Th2Pd6B (No. 225) by r²SCAN => cell volume V (Z = 4) 630.4 Å³
Ru2As2TeSe (No. 2) by PBEsol => conventional cell volume 222.9 Å³, number of formula units Z 2, volume per atom 18.58 Å³